{"compound": "Tb3Cu3Sb4", "space_group": "I-43d", "system": "at 600 K", "method": "r2SCAN", "median MFP of heat-carrying phonons [nm]": 16, "thermal-conductivity-weighted median phonon group velocity [km/s]": 2.2, "median τph (heat carriers) [ps]": 5.6}
{"compound": "ZrGe", "space_group": "Pnma", "method": "r2SCAN", "electrical resistivity of a square nanowire 8 nm wide at 300 K (r2SCAN, with any SOC correction) [uOhm cm]": 69.9, "electron mean free time in the Drude model at 300 K [fs]": 32.1, "phonon-limited resistivity at 77 K from the Ziman formula (r2SCAN, including any spin-orbit correction) [uOhm cm]": 3.69, "plasma energy ħω_p (r2SCAN) [eV]": 2.37, "temperature coefficient of the phonon-limited resistivity at 300 K (r2SCAN, with any spin-orbit correction) [% per K]": 0.370, "resistivity along the most resistive direction divided by that along the least resistive (r²SCAN, any spin-orbit correction included)": 1.14}
{"compound": "SnZn4Pt15", "space_group": "P4/mmm", "method": "r2SCAN", "ρλ along the worst axis [×10⁻¹⁶ Ω m²]": 22.3}
{"compound": "MoWBa2O8", "space_group": "I-4", "method": "r2SCAN", "largest linear electro-optic coefficient [pm/V]": 0.09, "largest product of the cubed refractive index and the Pockels coefficient [pm/V]": 0.55, "largest electro-optic n³r normalised to the permittivity along the field [pm/V]": 0.07}